r2SCAN predicts that LaMg2GeN (Cmcm) has a Drude plasma frequency of 1.49 eV, a Fermi velocity vF (rms) of 4.26 ×10⁵ m/s, an interconnect figure of merit ρλ of 99.4 ×10⁻¹⁶ Ω m², a smallest intraband plasma frequency of 0.41 eV, a maximum plasma frequency of 2.06 eV and a resistivity scaling figure of merit ρλ for the best axis of 55.6 ×10⁻¹⁶ Ω m².
r2SCAN+rVV10 gives Sn2Sb2Te5 (P-3m1) an energy spacing of the two uppermost valence bands of 0.48 eV.
r2SCAN predicts that La₂ScSn₂ (P4/mbm) (remark: metallic, and in good metals electrons carry most of the heat) has a Pugh's ratio B/G of 1.55, a compressional wave velocity of 4.32 km/s, a transverse elastic wave velocity vt of 2.54 km/s, a mean acoustic wave velocity of 2.82 km/s, a ΘD of 268 K and a minimum lattice thermal conductivity of 0.54 W m⁻¹ K⁻¹.
r2SCAN gives Ti₃NbB₄ (Pm) (remark: metallic, and in good metals electrons carry most of the heat) a Pugh's ratio B/G of 1.13, a compressional wave velocity of 9.64 km/s, a transverse elastic wave velocity vt of 6.15 km/s, a mean acoustic wave velocity of 6.76 km/s, a ΘD of 910 K and a minimum lattice thermal conductivity of 2.5 W m⁻¹ K⁻¹.